Compound & Space group & Theory & Result \\
\hline
AgBi2VO6 & R3 & r²SCAN & electron polaron coupling constant α 2.42; polaronic binding energy of a conduction electron 130 meV; dimensionless Fröhlich hole–phonon coupling constant 2.60; hole polaron binding energy 139 meV \\
AgCNH2S2 & I-42d & r²SCAN & electron polaron coupling constant α 2.01; polaronic binding energy of a conduction electron 45 meV; electron effective mass including polaronic renormalisation 1.1 mₑ \\
Ca$_{3}$ZnAl$_{4}$O$_{10}$ & Pca2$_{1}$ & r²SCAN & electron polaron coupling constant α 2.44; polaronic binding energy of a conduction electron 153 meV; electron effective mass including polaronic renormalisation 0.74 mₑ; dimensionless Fröhlich hole–phonon coupling constant 12.4; average LO phonon energy 61 meV \\
K$_{4}$CdBr$_{6}$ & R$\bar{3}$c & r²SCAN+rVV10 and r²SCAN & electron polaron coupling constant α 3.27; polaronic binding energy of a conduction electron 68 meV; electron effective mass including polaronic renormalisation 0.88 mₑ; average LO phonon energy 20 meV \\
AgMgScF$_{6}$ & P$\bar{3}$1c & r²SCAN & electron polaron coupling constant α 4.25; polaronic binding energy of a conduction electron 205 meV; electron effective mass including polaronic renormalisation 1.8 mₑ; average LO phonon energy 45 meV \\
ordered InAs$_{0.75}$P$_{0.25}$ & P$\bar{4}$3m & r²SCAN+rVV10 and r²SCAN & electron polaron coupling constant α 0.053; polaronic binding energy of a conduction electron 1.7 meV; electron effective mass including polaronic renormalisation 0.026 mₑ; dimensionless Fröhlich hole–phonon coupling constant 0.203; hole polaron binding energy 6.6 meV; m$_{pol}$ (holes) 0.48 mₑ \\
Na$_{3}$Al(HPO$_{4}$)(PO$_{4}$)(OH) & C2/m & r²SCAN & electron polaron coupling constant α 3.81; polaronic binding energy of a conduction electron 209 meV; electron effective mass including polaronic renormalisation 1.3 mₑ; average LO phonon energy 52 meV \\
SrAl$_{2}$SiO$_{3}$N$_{2}$ & P2$_{1}$2$_{1}$2$_{1}$ & r²SCAN & electron polaron coupling constant α 2.30; polaronic binding energy of a conduction electron 127 meV; electron effective mass including polaronic renormalisation 0.62 mₑ; average LO phonon energy 54 meV \\
Sm$_{3}$CuSiS$_{7}$ & P6$_{3}$ & r²SCAN & electron polaron coupling constant α 1.43; polaronic binding energy of a conduction electron 46 meV; electron effective mass including polaronic renormalisation 0.97 mₑ; dimensionless Fröhlich hole–phonon coupling constant 2.00; hole polaron binding energy 64 meV; m$_{pol}$ (holes) 1.9 mₑ \\
ZnMoTeO$_{6}$ & P2$_{1}$2$_{1}$2 & r²SCAN+rVV10 and r²SCAN & electron polaron coupling constant α 3.26; polaronic binding energy of a conduction electron 209 meV; average LO phonon energy 62 meV \\
silver fluoroborate & Pnma & r²SCAN & electron polaron coupling constant α 6.02; average LO phonon energy 29 meV \\
Sc$_{2}$(SO$_{3}$)$_{3}$ & P6$_{3}$/m & r²SCAN & electron polaron coupling constant α 4.02; polaronic binding energy of a conduction electron 332 meV; average LO phonon energy 78 meV \\
BaMgS$_{2}$ & Pnma & r²SCAN+rVV10 and r²SCAN & electron polaron coupling constant α 2.08; polaronic binding energy of a conduction electron 69 meV; electron effective mass including polaronic renormalisation 0.75 mₑ; dimensionless Fröhlich hole–phonon coupling constant 3.32; hole polaron binding energy 116 meV; average LO phonon energy 32 meV \\
Nb$_{2}$FePdSn$_{2}$ & I$\bar{4}$2d & r²SCAN & electron polaron coupling constant α 0.341; polaronic binding energy of a conduction electron 11 meV; electron effective mass including polaronic renormalisation 1.1 mₑ \\
NaErGeO$_{4}$ & Pnma & r²SCAN & electron polaron coupling constant α 2.02; polaronic binding energy of a conduction electron 131 meV; electron effective mass including polaronic renormalisation 0.64 mₑ; dimensionless Fröhlich hole–phonon coupling constant 6.25; average LO phonon energy 63 meV \\
α-zinc metaphosphate & - & r²SCAN & electron polaron coupling constant α 2.20; polaronic binding energy of a conduction electron 157 meV; electron effective mass including polaronic renormalisation 0.73 mₑ; average LO phonon energy 69 meV \\